At the PBE (216 sites) and PyCCE level, the NV⁻ defect in diamond containing 3.5% carbon-13 and strained by (0, −1, 0)% shows a contact coupling a of ¹³C at C1 of 119 MHz, a nuclear memories per centre of 1.22, a Ramsey time T2* of 0.440 µs and a Hahn-echo time T2 of 0.283 ms.